First-principles data

AsPd2SbSr in P4/nmm, No. 129
functional: HSE06
calculated E_gap with SO coupling: 0.00 eV

BiCaMg2P in P3m1, No. 156
functional: r2SCAN+rVV10
average electron effective mass: 0.42 mₑ

CaGaPdY in F-43m, No. 216
functional: r2SCAN
Fermi-level DOS projected onto Ca 3d orbitals (per eV per Ca atom): 0.27
Fermi-level DOS projected onto Y 4d orbitals (per eV per Y atom): 0.68
Fermi-level DOS projected onto Pd 4d orbitals (per eV per Pd atom): 0.29
Fermi-level DOS projected onto Ga 4s orbitals (per eV per Ga atom): 0.019
Fermi-level DOS projected onto Ga 4p orbitals (per eV per Ga atom): 0.82

CCoO3 in Cmcm, No. 63
functional: r2SCAN+U
antiferromagnetic ordering temperature: 47 K
mean-field transition temperature TMF: 63 K
θCW: -28 K
energy width of the spin-wave spectrum: 14 meV
fastest spin-wave speed: 4.4 km s⁻¹
slowest magnon speed: 2.6 km s⁻¹
experiment: CCoO3 (R-3c): Néel temperature = 18 K, Curie-Weiss temperature = -52 K